Rb<sub>2</sub>Ni<sub>4</sub>O<sub>11</sub>C (P3m1) by r2SCAN+rVV10 => largest atomic moment 0.67 μB, magnetisation 0.07 T, size of the spin polarisation at Fermi level 40 %, lead of parallel spins over the best other order 24 meV per magnetic atom
Ca2Fe2O5 (P21/m) by r2SCAN+U => largest atomic moment 3.72 μB, magnetisation 0.00 T, lead of parallel spins over the best other order -331 meV per magnetic atom; vs measured: Ca2Fe2O5 (Pnma): ordered moment 4.5 μB (for Fe, 4.2 K)
Cr2NbVO8 (Imm2) by r2SCAN+U => largest atomic moment 2.37 μB, magnetisation 0.56 T, lead of parallel spins over the best other order 2 meV per magnetic atom
NbMnNa<sub>3</sub>O<sub>5</sub> (P-1) by r2SCAN+U => largest atomic moment 4.20 μB, magnetisation 0.00 T, lead of parallel spins over the best other order -9 meV per magnetic atom
MoKN<sub>6</sub> (R-3m) by r2SCAN+rVV10 (remark: the magnetic order is undecided) => largest atomic moment 0.07 μB, magnetisation 0.05 T, size of the spin polarisation at Fermi level 17 %, lead of parallel spins over the best other order 4 meV per magnetic atom
cubic Cs₂TaCl₆ (Fm-3m, #225) by r2SCAN+rVV10 => largest atomic moment 0.55 μB, magnetisation 0.04 T, lead of parallel spins over the best other order 2 meV per magnetic atom
Fe9Si5O20 (C2) by r2SCAN+U (remark: the magnetic order is undecided) => largest atomic moment 3.78 μB
PuOF<sub>2</sub> (Cmc2<sub>1</sub>) by r2SCAN+rVV10 => largest atomic moment 3.53 μB, magnetisation 0.00 T
AgPtPd<sub>2</sub> (R-3m) by DFT (r2SCAN) => largest atomic moment 0.28 μB, magnetisation 0.13 T, size of the spin polarisation at Fermi level 16 %, lead of parallel spins over the best other order 0.0 meV per magnetic atom
MoFeLi<sub>2</sub>O<sub>6</sub> (R3) by DFT (r2SCAN) => largest atomic moment 3.67 μB, magnetisation 0.00 T, lead of parallel spins over the best other order -17 meV per magnetic atom
RaMnO(BO3) (P21/m) by r2SCAN+U+rVV10 (remark: the magnetic order is undecided) => largest atomic moment 3.35 μB, magnetisation 0.48 T, lead of parallel spins over the best other order 0.0 meV per magnetic atom
Pa3PbB (Pm-3m) by r2SCAN+rVV10 (remark: the magnetic order is undecided) => largest atomic moment 0.16 μB, magnetisation 0.07 T, size of the spin polarisation at Fermi level 45 %, lead of parallel spins over the best other order 3 meV per magnetic atom
OsMnCa<sub>2</sub>O<sub>6</sub> (P2<sub>1</sub>/m) by DFT (r2SCAN) => largest atomic moment 3.16 μB, size of the spin polarisation at Fermi level 0.0 %
KFeF4 (R3m) by DFT (r2SCAN) => largest atomic moment 3.96 μB, magnetisation 0.23 T, lead of parallel spins over the best other order -100 meV per magnetic atom
Ba2Rh3Au (R-3m) by r2SCAN+rVV10 => largest atomic moment 0.36 μB, magnetisation 0.00 T, size of the spin polarisation at Fermi level 0.0 %, lead of parallel spins over the best other order -11.5 meV per magnetic atom
Zr3Co4Sn (I4/mmm) by DFT (r2SCAN) => largest atomic moment 1.40 μB, magnetisation 0.36 T, size of the spin polarisation at Fermi level 100 %, lead of parallel spins over the best other order 59.2 meV per magnetic atom
MnTe (Cm) by DFT (r2SCAN) => largest atomic moment 4.37 μB, magnetisation 0.00 T, lead of parallel spins over the best other order -92 meV per magnetic atom; vs measured: MnTe (NiAs type, P63/mmc): ordered moment 5 μB (for Mn)
HgNp (P4/mmm) by DFT-PBE => largest atomic moment 3.99 μB, magnetisation 0.00 T, size of the spin polarisation at Fermi level 0.0 %, lead of parallel spins over the best other order -30.8 meV per magnetic atom
MoLi<sub>3</sub>Cl<sub>6</sub> (Cm) by r2SCAN+D4 => largest atomic moment 1.79 μB, magnetisation 0.00 T
Fe<sub>2</sub>LaCaO<sub>6</sub> (P-1) by DFT (r2SCAN) => largest atomic moment 3.69 μB, magnetisation 0.00 T, size of the spin polarisation at Fermi level 12 %, lead of parallel spins over the best other order -49 meV per magnetic atom
double perovskite VNaCs<sub>2</sub>Cl<sub>6</sub> (Fm-3m) by DFT-PBE => largest atomic moment 1.71 μB, magnetisation 0.08 T, lead of parallel spins over the best other order 2 meV per magnetic atom
Ni2O3(ClO4) (P-3) by DFT (r2SCAN) (remark: the magnetic order is undecided) => largest atomic moment 1.69 μB, magnetisation 0.09 T, lead of parallel spins over the best other order 0.0 meV per magnetic atom
Cu<sub>2</sub>GdO<sub>4</sub>Cl (P4/mmm) by DFT (r2SCAN) => largest atomic moment 6.83 μB, magnetisation 0.52 T, size of the spin polarisation at Fermi level 36 %
AgPb2(PO4)2 (P-1) by DFT (r2SCAN) => largest atomic moment 0.45 μB, magnetisation 0.00 T, lead of parallel spins over the best other order -28 meV per magnetic atom
Rh<sub>3</sub>BaO<sub>6</sub> (C2/m) by r2SCAN+rVV10 (remark: the magnetic order is undecided) => largest atomic moment 0.18 μB, magnetisation 0.08 T, size of the spin polarisation at Fermi level 63 %, lead of parallel spins over the best other order 0.0 meV per magnetic atom
WMn<sub>2</sub>F<sub>7</sub> (C2) by r2SCAN+U => largest atomic moment 4.16 μB, magnetisation 0.00 T, lead of parallel spins over the best other order -43 meV per magnetic atom
GdZrH4 (P4/mmm) by DFT (r2SCAN) => largest atomic moment 6.89 μB, magnetisation 1.31 T, size of the spin polarisation at Fermi level 21 %, lead of parallel spins over the best other order 8 meV per magnetic atom
MnReCaB<sub>6</sub> (Imm2) by DFT-PBE => largest atomic moment 1.31 μB, magnetisation 0.00 T, size of the spin polarisation at Fermi level 0.0 %, lead of parallel spins over the best other order -15 meV per magnetic atom
filled skutterudite Fe<sub>4</sub>BaSb<sub>12</sub> by DFT (r2SCAN) => largest atomic moment 1.49 μB, magnetisation 0.00 T, size of the spin polarisation at Fermi level 0.0 %, lead of parallel spins over the best other order -44 meV per magnetic atom
AlNi<sub>2</sub>Mn<sub>3</sub> (Cmmm) by DFT (r2SCAN) => largest atomic moment 3.76 μB, magnetisation 1.93 T, size of the spin polarisation at Fermi level 7 %, lead of parallel spins over the best other order 39 meV per magnetic atom
Be<sub>2</sub>NiZr (R-3m) by DFT (r2SCAN) => largest atomic moment 0.29 μB, magnetisation 0.09 T, size of the spin polarisation at Fermi level 20 %, lead of parallel spins over the best other order 1 meV per magnetic atom
CoMn<sub>2</sub>Ge<sub>2</sub> (P2<sub>1</sub>/m) by DFT (r2SCAN) => largest atomic moment 3.68 μB, magnetisation 0.00 T, size of the spin polarisation at Fermi level 0.0 %, lead of parallel spins over the best other order -31 meV per magnetic atom